Simulation summary

Crystal, Symmetry, Case, Theory, Remark, Result
SmScSi, I4/mmm, -, r²SCAN, doubtful: it includes the strain energy of another functional's geometry, E_form -0.64 eV per atom
In2Te, C2/m, -, r²SCAN, doubtful, "near-Fermi-level density of states (DOS, window half-width ≈ 0.2 eV) 0.350 states/eV per atom"
Ta2Ni5, Ibam, -, r²SCAN, -, average volume per atom 12.4 A^3/atom
YScHf2P4, P2/m, -, r²SCAN, -, Y-site Vzz 0.56 ×10²¹ V/m²; asymmetry parameter of the electric field gradient at Y 0.57; Sc-site Vzz 0.46 ×10²¹ V/m²; asymmetry parameter of the electric field gradient at Sc 0.44; absolute value of the nuclear quadrupole coupling constant of scandium 2.46 MHz; position of the highest-frequency peak in the scandium NQR spectrum 0.516 MHz
La2CoGe2, C2/m, -, optPBE-vdW, -, "near-Fermi-level density of states (DOS, window half-width ≈ 0.4 eV) 0.839 states/eV per atom"
Sc2Ti2Ge2N, I4/mmm, "(100) surface plane, 10.0 Å slab", r²SCAN, -, "near-Fermi-level density of states (DOS, window half-width ≈ 0.2 eV) 0.826 states/eV per atom"
Rb2Pt(IO3)6, R-3, -, r²SCAN, -, Rb-site Vzz 3.61 ×10²¹ V/m²; asymmetry parameter of the electric field gradient at Rb 0.00; absolute value of the nuclear quadrupole coupling constant of rubidium 11.7 MHz; position of the highest-frequency peak in the rubidium NQR spectrum 5.83 MHz; I-site Vzz -54.7 ×10²¹ V/m²; asymmetry parameter of the electric field gradient at I 0.32
PdAuBi2, P-3m1, -, r²SCAN, -, interband ε2 at 0.5 eV 59; interband ε2 at 0.75 eV 70; interband ε2 at 1 eV 50; interband ε2 at 1.25 eV 35; interband ε2 at 1.5 eV 31; interband ε2 at 2 eV 17
Bi2SiO5, Pnma, -, r²SCAN, -, convex hull distance ΔE_hull 115 meV/atom; cohesive energy 4.81 eV per atom; density 7.59 g/cc; energy of formation including the spin-orbit interaction -1.760 eV per atom
LaRhPtIn2, P4/nmm, -, r²SCAN, -, N(EF) 0.55 per eV per atom
InNbF6, R-3, -, r²SCAN, has imaginary modes, min. phonon freq. (imag. as negative) -23 cm-1; maximum phonon frequency 695 cm-1; frequency of the uppermost LO branch as q → 0 695 cm-1
In2AlN3, Cmc2_1, "magnesium replacing indium, μi fixed by the host's decomposition phases", r2SCAN with HSE06 band edges, further charges may be stable, formation energy ΔEf with the Fermi level at the center of the bandgap 1.16 eV